formula, symmetry, method, plasma energy of the conductivity under 0.5 eV by DMFT [eV]
Mn3Fe3Ga2, Pmmm, "r2SCAN+DMFT at 600 K with a fixed double counting, paramagnetic, from the conductivity under 0.5 eV", 4.01